| Formula | Symmetry | System | Theory | Remark | Result |
|---|---|---|---|---|---|
| monoclinic Ag2SiSe3 | P21/c, monoclinic | V_Ag, Wyckoff 4e, fractional coordinates (0.27, 0.54, 0.76), defect formation energy minimized over allowed chemical potentials | r²SCAN with HSE06 band edges | - | ΔHf (EF = E_VBM + Eg/2) -0.03 eV |
| orthorhombic RbNiO2 | Cmcm, orthorhombic | - | PBEsol | - | theoretical minimum direct energy gap 0.36 eV; theoretical energy gap including spin-orbit interaction 0.34 eV |
| orthorhombic sodium octahydrotriborate | Pmn21, orthorhombic | - | r²SCAN+rVV10 | - | ΔHf -0.21 eV per atom |
| tetragonal CrAsSiO | P4/nmm, tetragonal | - | AM05 | doubtful | density of states within about 0.2 eV of the Fermi energy 0.297 states/eV per atom |